First-principles data

Q: What does Stillinger-Weber (force field) give for tetragonal ordered CdSe₀.₅Te₀.₅ in P4̄m2, tetragonal?
A: The conventional cell volume is 122.9 Å³, the number of atoms in the cell is 4 and the volume per atom is 30.73 Å³.

Task: estimate the MACE-MPA-0 (machine-learned potential) result for cubic TiPbBa₂O₆ in Fm3̄m, cubic.
Answer: conventional cell volume 585.1 Å³ and number of atoms in the cell 40

Task: estimate the PBEsol result for tetragonal ZnMg₅Se in P4/mmm, tetragonal.
Answer: conventional cell volume (7 atoms) 151.8 Å³ and volume per atom 21.68 Å³

Q: What does r²SCAN+rVV10 give for orthorhombic cesium dibromochloride (CsBr₂Cl) in Pmma, orthorhombic?
A: The conventional cell volume (Z = 2) is 342.1 Å³.

Task: estimate the r²SCAN result for monoclinic B₃AsP₂ in Cc, monoclinic.
Answer: conventional cell volume 295.2 Å³ and number of formula units Z 4

Q: What does SevenNet-l3i5 (machine-learned potential) give for rhombohedral RhCaCl₆ in R3̄m, rhombohedral (remark: doubtful: it relaxed to a cell whose proportions differ from the given one's by over 8%)?
A: The conventional cell volume (hexagonal axes, 24 atoms) is 890.0 Å³.

Task: estimate the r²SCAN result for orthorhombic Ca₅SiO₁₂P₂ in P2₁2₁2₁, orthorhombic.
Answer: conventional cell volume (Z = 4) 1044 Å³

Q: What does PBEsol give for orthorhombic Mo₂Nb in Cmme, orthorhombic?
A: The conventional cell volume is 191.8 Å³ and the number of atoms in the cell is 12.

Task: estimate the r²SCAN result for monoclinic Hf₃Ga₄Ge₂O₁₆ in C2/m, monoclinic.
Answer: conventional cell volume 567.5 Å³ and number of formula units Z 2

Q: What does r²SCAN+rVV10 give for rhombohedral GaBa in R3̄m, rhombohedral?
A: The conventional cell volume (hexagonal axes, 12 atoms) is 462.7 Å³.

Task: estimate the mBEEF result for tetragonal Nb₂CuSb₃ in P4̄m2, tetragonal.
Answer: conventional cell volume (Z = 1) 115.1 Å³

Q: What does AM05 give for cubic Ga₄SrBa in F4̄3m, cubic?
A: The conventional cell volume is 553.6 Å³ and the number of formula units Z is 4.